* TiWN2 in R-3m, no. 166: DFT (PBEsol) volume of the conventional unit cell (hexagonal axes) 116.2 Å³, number of formula units Z 3
* Ti4NbN5 in R-3m, no. 166: SevenNet-0 (machine-learned potential) volume of the conventional unit cell (hexagonal axes) 297.1 Å³, number of atoms in the cell 30
* Zr3CoNi2Ga3 in P-62m, no. 189: BEEF-vdW volume of the conventional unit cell (9 atoms) 143.2 Å³
* Ti2NbVSi4 in Pmmm, no. 47: revTPSS volume of the conventional unit cell 113.2 Å³, number of formula units Z 1, volume per atom 14.16 Å³
* TlPbI3 in Pm-3m, no. 221: DFT (PBE) volume of the conventional unit cell 255.2 Å³, number of atoms in the cell 5
* MgAgGa2 in P4/mmm, no. 123: DFT (r2SCAN) volume of the conventional unit cell 69.84 Å³, number of atoms in the cell 4
* HfNbC2 in R3m, no. 160: PET-OMat-S (machine-learned potential) volume of the conventional unit cell (hexagonal axes, Z = 3) 147.3 Å³
* HfMoSi2C4 in P3m1: r2SCAN-L volume of the conventional unit cell (8 atoms) 98.47 Å³
* hcp Cd: DFT (PBEsol) volume of the conventional unit cell 42.37 Å³, number of atoms in the cell 2, volume per atom 21.18 Å³
* Y2ScTiO6 in R-3, no. 148: DFT (r2SCAN) volume of the conventional unit cell (hexagonal axes) 369.0 Å³, number of formula units Z 3
* MgScZr in I4mm, no. 107: LAK volume of the conventional unit cell (Z = 2) 145.0 Å³
* Cd4STe3 in Pmn21, no. 31: hybrid DFT (HSE06) volume of the conventional unit cell 521.8 Å³, number of formula units Z 2, volume per atom 32.61 Å³
* EuMg2 in P6/mmm, no. 191: MACE-MPA-0 (machine-learned potential) (remark: doubtful: it relaxed to a cell whose proportions differ from the given one's by over 8%) volume of the conventional unit cell 89.61 Å³, number of atoms in the cell 3
* Pr5Ga3 in Cm: DFT (r2SCAN) volume of the conventional unit cell 2327 Å³, number of atoms in the cell 80
* SrThCu2Si2 in P-3m1, no. 164: DFT (r2SCAN) volume of the conventional unit cell (Z = 1) 128.5 Å³, volume per atom 21.42 Å³
* Mg3HfRh4 in R-3m, no. 166: DFT (r2SCAN) volume of the conventional unit cell (hexagonal axes, 24 atoms) 367.9 Å³